Calculations on CMo3 [Pnma] with PBEsol yield a cell volume V of 201.1 Å³ and a number of atoms in the cell of 16.
With LDA, we obtain for rock-salt zirconium carbide [Fm-3m] a volume of the conventional unit cell of 100.4 Å³, a number of atoms in the cell of 8 and a volume per atom of 12.55 Å³.
Calculations on S5TeTi3 [P3m1] with r2SCAN yield a unit cell volume (Z = 1) of 193.4 Å³.
Calculations on SrCo2F6 [P-31m] with r²SCAN+rVV10 yield a unit cell volume of 126.5 Å³ and a number of atoms in the cell of 9.
Calculations on BInP2 [P3m1] with PET-MAD-S 1.6 (machine-learned potential) yield a conventional cell volume of 72.53 Å³ and a number of formula units Z of 1.
With r²SCAN+rVV10, we obtain for GeP4SiZn2 [I-4] a unit cell volume (16 atoms) of 307.7 Å³.
With r2SCAN, we obtain for AlFGeSr [P3m1] a cell volume (Z = 1) of 82.80 Å³.
With r²SCAN+rVV10, we obtain for Au2O11Se4 [C2/c] a unit-cell volume (Z = 4) of 991.4 Å³.
With PBEsol, we obtain for BeHgMg2S2Te4Zn2 [P1] a cell volume V of 312.1 Å³ and a number of atoms in the cell of 12.
With MACE-MPA-0 (machine-learned potential), we obtain for AuBr6Cs2In [Pmn21] a unit cell volume of 752.4 Å³ and a number of atoms in the cell of 20.
Calculations on CSe2 [Pa-3] with LDA yield a unit cell volume (Z = 4) of 179.0 Å³.
Calculations on Hf2PdS6 [P-3m1] with r²SCAN+rVV10 yield a conventional cell volume (9 atoms) of 190.2 Å³.
Calculations on Au6Si3Sr2 [P-62m] with r2SCAN yield a unit cell volume (Z = 1) of 228.5 Å³ and a volume per atom of 20.77 Å³.
Calculations on GaTiO2(AsO4) [P-1] with r²SCAN+rVV10 yield a unit cell volume (18 atoms) of 204.1 Å³.
With r²SCAN+U+rVV10, we obtain for RaFe2O3(OH)2·9H2O [P-1] a cell volume (74 atoms) of 655.6 Å³.
With PBEsol, we obtain for TaW3 [Pm-3n] a volume of the unit cell (Z = 2) of 131.5 Å³ and a volume per atom of 16.44 Å³.